Fe5CoPd4 [Pmmm]
functional: PBEsol
cell volume (Z = 1): 127.6 Å³